{"compound": "Pd2PtZn", "space_group": "P4/mmm", "method": "DFT (r2SCAN)", "cell volume (Z = 1) [Å³]": 58.40}